{"formula": "RbK4CuO2S", "sg": "P4/mmm", "xc": "PBEsol", "remark": "doubtful", "orientationally averaged electronic relative permittivity ε_r,∞": 3.235, "zero-frequency electronic refractive index (directional average)": 1.799}
{"formula": "KIBrF", "sg": "R3m", "xc": "r²SCAN+rVV10", "electron occupation of the 2p subshell per fluorine atom": 5.6, "centre of gravity of the occupied F 2p states with respect to the top of the valence band [eV]": -3.82}